Calculated properties

With r2SCAN+D3(BJ), we obtain for AlAs3In4Sb2 (R3m) a unit cell volume (hexagonal axes) of 886.1 Å³ and a number of atoms in the cell of 30. With LDA, we obtain for BaPRb (F-43m) a unit cell volume of 433.7 Å³ and a number of atoms in the cell of 12. Calculations on GePt2Si (P21/m) with GGA-PBE yield a unit cell volume of 128.9 Å³ and a number of formula units Z of 2. Calculations on Cd2InLiS4 (Cm) with r2SCAN+rVV10 yield a unit cell volume of 381.1 Å³, a number of atoms in the cell of 16 and a volume per atom of 23.82 Å³. With BLYP, we obtain for BaHg2 (Imma) (remark: doubtful: it relaxed to a cell whose proportions differ from the given one's by over 8%) a unit cell volume of 395.7 Å³ and a number of formula units Z of 4. Calculations on CdHfRe2Fe2 (Pm) with GGA-PBEsol yield a unit cell volume of 180.0 Å³ and a number of formula units Z of 2. Calculations on Gd3OSc (Pm-3m) with GGA-PBEsol (remark: not the ground state) yield a unit cell volume of 112.5 Å³ and a number of atoms in the cell of 5. Calculations on C6H6AlIO2 (P-1) with r2SCAN+D3(BJ) yield a unit cell volume (Z = 2) of 387.8 Å³. Calculations on C11H11NO4 (P-1) with r2SCAN+rVV10 yield a unit cell volume of 455.2 Å³ and a number of atoms in the cell of 54. With PBE+D3(BJ), we obtain for S3SeTiW (P3m1) a unit cell volume of 110.2 Å³ and a number of formula units Z of 1. With GGA-PBEsol, we obtain for As2Na2Th (P-3m1) a unit cell volume (Z = 1) of 129.2 Å³. Calculations on Ba3O9Ti2Zr (Cmmm) with GGA-PBE yield a unit cell volume (30 atoms) of 414.3 Å³. Calculations on Au2In2SbSn (R3m) with GGA-PBEsol yield a unit cell volume (hexagonal axes, Z = 3) of 437.4 Å³. Calculations on LaSn2 (P6/mmm) with GGA-PBE yield a unit cell volume (3 atoms) of 92.07 Å³ and a volume per atom of 30.69 Å³. With GGA-PBEsol, we obtain for 2H-AsIn a unit cell volume (4 atoms) of 112.8 Å³ and a volume per atom of 28.19 Å³. With PET-OMAD-S (machine-learned potential), we obtain for In4N5Sc (Cm) a unit cell volume (20 atoms) of 305.0 Å³.